Calculated properties

compound, symmetry, theory, unit cell volume (10 atoms) [Å³], volume per atom [Å³]
Cu2TlSe2, I4/mmm, PW91, 217.4, 21.74